Simulation summary

orthorhombic Y₃FeC₄ (Immm, No. 71)
functional: DFT (r2SCAN)
largest local spin moment inside an integration sphere: 2.68 μB

SrRh2Sb2 (P4/nmm), (103) surface
functional: DFT (r2SCAN)
surface formation energy: 0.82 J m⁻²

Gd2Cu(SO4)2(TeO3)2 (P-1)
functional: DFT (r2SCAN)
abs(m_spin) on Gd (SOC): 6.84 μB
abs(m_spin) on Cu (SOC): 0.69 μB

orthorhombic Ca₆Au₅ (Immm, No. 71)
functional: DFT (r2SCAN)
shear modulus of elasticity: 18 GPa
Young's modulus: 48 GPa

rhombohedral Nb₂Os₃Sn₂ (R3m, No. 160), under uniaxial strain of -1% in the [0001] direction
functional: DFT-PBEsol
onset of the high-absorption region (α ≥ 10/μm): 1.191 eV
power reflection coefficient at 589 nm: 56.39 %
RI at 589 nm: 5.734
optical extinction coefficient at a wavelength of 589 nm: 2.693
RI at 193 nm: 1.520
optical extinction coefficient at a wavelength of 193 nm: 2.463

ScCoC (P42/mmc)
functional: DFT (r2SCAN)
d ln M/d ln V: 1.70
bulk modulus: 146 GPa

triclinic Cu₃Fe₄(PO₄)₆ (P1̄, No. 2)
functional: r2SCAN+U
energy above the convex hull: 0.0 meV atom⁻¹
theoretical density: 4.01 g/cm3

δ-NbN(100) with a tetragonal Zr₃GeO₈(001) overlayer
functional: r2SCAN+rVV10
remark: this method missed its lab check
bulk static dielectric constant of the film material along the film normal: 15.7
bulk-crystal electronic permittivity of the film material in the film's out-of-plane direction: 4.56

tetragonal Th₂N₂Po (I4/mmm, No. 139)
functional: DFT (r2SCAN)
m_e* (∥ ab): 0.74 m0
electron effective mass along c: 3.1 m0

trigonal Ti₃Pt₂NiSi₃ (P3m1, No. 156), under uniaxial strain of +1% in the [112̄0] direction
functional: LAK
theoretical bandgap: 1.06 eV

trigonal Fe₂Co₃Sn (P3̄m1, No. 164)
functional: HSEsol
softest optical mode frequency at q = 0 (negative if unstable): 168.8 1/cm

monoclinic Tl₂TiCl₄F₂ (C2/m, No. 12)
functional: r2SCAN+rVV10
minimum Ti–F interatomic distance: 1.83 Å
minimum Ti–Cl interatomic distance: 2.37 Å
minimum Tl–F interatomic distance: 2.91 Å

orthorhombic Ca₂ZnO₃ (Immm, No. 71)
functional: DFT (r2SCAN)
remark: has imaginary modes; without LO-TO splitting
highest-frequency Γ mode without LO–TO splitting: 475 1/cm

Sr₂LaTe₃, (112̄0)-oriented film, approximately 9 Å thick, {110} in cubic notation, with calcium replacing the outermost strontium
functional: HISS+SOC
theoretical bandgap: 0.00 eV

orthorhombic ScAlN₂(010) [wurtzite (10-10)] with a hexagonal BN(0001) overlayer
functional: r2SCAN+rVV10
work of interfacial separation: 0.668 J m⁻²
shortest interatomic distance across the interface: 1.62 Å
interfacial dipole: 0.288 eV

monoclinic Cd₂HgZnSe₄ (Pm, No. 6)
functional: PET-OMat-S (machine-learned potential)
cell volume per atom: 28.5 Å³/atom

orthorhombic CsBeAsO₄ (Pna2₁, No. 33)
functional: DFT (r2SCAN)
remark: without LO-TO splitting
highest-frequency Γ mode without LO–TO splitting: 1001 1/cm

trigonal Rb₂Hg₇ (P3̄m1, No. 164)
functional: PBEsol + spin-orbit coupling
superconducting gap Δ: 0.19 meV
superconducting gap spread: 79 %
superconducting London penetration depth: 65 nm
SC coherence length (ξ): 470 nm
phonon-enhanced Sommerfeld coefficient: 12 mJ/(K² mol of formula units)
total density of states at E_F (spin up + spin down): 0.33 per eV per atom

orthorhombic ZnNiRuO₄ (Imma, No. 74)
functional: r2SCAN+U
cell volume per atom: 10.8 Å³/atom

quartz (SiO₂) (P3₂21, No. 154), lithium-sulfur pair (Liᵢ–S_O)
functional: PBE0
remark: the host may rearrange around S_O–Li_i(-1); the host may rearrange around Li_i(-1)
E_b (positive means attraction) for (S_O–Liᵢ)⁻ from S_O⁰ + Liᵢ⁻: 0.73 eV

Bi2Te3 (C2/m), F on Te's site, site 4i at 0.43 0 0.14
functional: hybrid DFT (HSE06)
charge-state transition level (+/0) referenced to the VBM: 0.54 eV
charge-state transition level (+/0) under the CBM: 0.00 eV

beta-Ge3N4 (P63/m), S on N's site, site 6h at 0.33 0.3 0.25
functional: r2SCAN with HSE06 band edges
remark: further charges may be stable
no. of unpaired electrons for defect charge +1: 0.00
no. of unpaired electrons for defect charge 0: 1

Ta5B6 (Cmmm), at 300 K
functional: DFT (r2SCAN)
size of cubic forces relative to harmonic forces in per cent for classical thermal motion: 10
percentage contribution of four-phonon processes to the scattering of heat-carrying phonons: 4
100 × κ_C/(κ_P + κ_C): 0.00

MgVAsO6 (P-31c)
functional: DFT (r2SCAN)
cell volume per atom: 10.1 Å³/atom